First-principles data

crystal; symmetry; system; theory; mean in-plane tensile surface stress [N/m]
Rh2S3; Pbcn; (001) surface, ending in half a plane of S over S and Rh; r²SCAN; 1.3
Sc3As2(100) slab; Pnma; top layer Sc, then As and Sc; r²SCAN; 0.6
Sr2CoGe2O7(101) slab; P-421m; top layer O (out of GeO), then Sr, O, O, Ge (out of GeO) and O; r2SCAN+U; 0.2
BaInGa(20-1) slab; C2/m; top layer Ba, then Ga; r²SCAN; 1.3
CePd2As2; I4/mmm; (103) surface, ending in Pd over As; r²SCAN; 1.1
MnCoRhGa(110) slab; F-43m; top layer MnCoRhGa, then MnCoRhGa; r²SCAN; 1.9
Cu2V6O15(011) slab; P-1; top layer 2 O, then 2 Cu; r²SCAN; 0.2
LiEuSb(100) slab; Pnma; top layer half a plane of Eu, then Li; r2SCAN+rVV10; 0.3
YVB4(211) slab; Pbam; top layer YVB4, then YVB4; r²SCAN; 1.9
L12 Mn3Rh; Pm-3m; (111) surface, ending in Mn3Rh over Mn3Rh; r²SCAN; 0.8
Ba5P9(010) slab; Fdd2; top layer Ba, then 2 P; r2SCAN+rVV10; 0.6
Ag2GeO3 (silver metagermanate); Cmc21; (100) slab, top layer AgO, then GeO; r²SCAN; -1.3
SrCuSb(0001) slab; P63/mmc; top layer half a plane of Sr, then CuSb; r2SCAN+rVV10; 0.1
MoCr2C; Cmcm; (001) surface, ending in Cr over MoC; r²SCAN; 2.7
Mo6Co7 mu phase(10-11) slab; -; top layer Mo, then Co; r²SCAN; 1.8
tetragonal CsAuI3 perovskite; I4/mmm; (101) surface, ending in half a plane of Au over I; r2SCAN+rVV10; 0.2
HoIr2(111) slab; Fd-3m; top layer half a plane of Ir, then Ho; r²SCAN; 3.2
PdO2; Pnnm; (110) surface, ending in O over O and 2 Pd; r²SCAN; 1.2
2H-copper indium oxide(10-10) slab; P63/mmc; top layer CuO2, then 2 In; r²SCAN; 1.3
ZrAu2; I4/mmm; (101) surface, ending in Au over Zr; r²SCAN; 1.3
ScTi2Ga4; I4/mmm; (101) surface, ending in 2 Ga over Ti; r²SCAN; 1.5
ScMgPd2Ga2; P-3m1; (10-10) surface, ending in PdGa over ScMg; r²SCAN; 0.6
Pt2ZrAl(10-11) slab; P63/mmc; top layer half a plane of Al, then Zr; r²SCAN; 0.4
ScGe3(001) slab; Cmcm; top layer ScGe3, then ScGe3; r²SCAN; 1.2